Computed values

At the PW91 level, ZnTe shows a conventional cell volume (8 atoms) of 233.8 Å³ and a volume per atom of 29.22 Å³.